Computed values

Q: What does r²SCAN give for the (20-21) surface of TiCoB (P-62m) (no spin)?
A: The WF is 4.24 eV.

Task: estimate the r²SCAN result for a (001)-oriented surface of Th$_{2}$MoN$_{3}$ (Immm).
Answer: WF 2.05 eV

Task: estimate the r²SCAN result for a (100)-oriented surface of Pt$_{2}$Ge$_{3}$ (Pnma) (top layer Ge, then Ge and Pt).
Answer: WF 4.76 eV

Q: What does r²SCAN give for a (103)-oriented surface of LuCoC (P4$_{2}$/mmc) (top layer a half layer of Co, then Lu, CoC$_{1.5}$ (out of CoC$_{2}$) and Lu)?
A: The WF is 3.65 eV.

Task: estimate the PBEsol result for a (001) film of Zr3Au2Zn4 (about 14 Å thick ({10-11} on the underlying hexagonal axes), with Mg for the outermost Zn).
Answer: WF 3.66 eV

Q: What does r²SCAN give for a (001)-oriented surface of NbCoRuPt (Pmmm) (top layer NbRu, then CoPt)?
A: The WF is 4.86 eV.

Task: estimate the r²SCAN result for a (111)-oriented surface of L21 Co$_{2}$TaGa (top layer a half layer of Ga, then Co).
Answer: WF 4.75 eV

Task: estimate the r²SCAN result for the (211) surface of A15 Mo3Os (Pm-3n).
Answer: WF 4.41 eV

Q: What does r²SCAN give for a (100)-oriented surface of InIrO$_{4}$ (P2$_{1}$/c) (top layer a half layer of O, then In)?
A: The WF is 5.13 eV.

Task: estimate the r²SCAN result for a (100)-oriented surface of Ba$_{8}$CuIn$_{2}$ (C2/m) (top layer Ba, then Cu).
Answer: WF 2.45 eV

Task: estimate the HSEsol result for the (100) surface of ZrNb2C2 (Immm) (9.7 Å film).
Answer: WF 3.45 eV

Q: What does r²SCAN give for a (100)-oriented surface of TaNb$_{2}$Ir (P4$_{2}$/mmc) (top layer Nb$_{2}$Ir, then Nb)?
A: The WF is 4.41 eV.